First-principles data

We ran r²SCAN+rVV10 with HSE06 band edges on cubic ZrO2(111)/Sr3SiO5(101) and found that its valence band offset (film relative to the substrate) is -0.42 eV and its conduction band offset (film relative to the substrate) is -1.04 eV.
When ScAlN2(010) [wurtzite (10-10)]/NdBO3(101) is calculated with r²SCAN+rVV10 with HSE06 band edges (remark: 4f levels left out), the valence band offset (film relative to the substrate) is 1.91 eV and the conduction band offset (film relative to the substrate) is -0.30 eV.
We ran r²SCAN+rVV10 with HSE06 band edges on In4Sn3O12(001)/NaMgAs(001) and found that its valence band offset (film relative to the substrate) is -3.10 eV and its conduction band offset (film relative to the substrate) is -2.08 eV.
When InSe(0001) [P6_3/mmc]/AlInP2(100) [zincblende (110)] is calculated with r²SCAN+rVV10 with HSE06 band edges, the valence band offset (film relative to the substrate) is 0.04 eV and the conduction band offset (film relative to the substrate) is -1.02 eV.